PBEsol+DMFT run on Ta2WB2, (100) film, about 12 Å thick (on the ordered crystal's own axes), with Ti for the outermost Ta finished: electronic heat capacity coefficient γ = 6.960 mJ/(mol K²)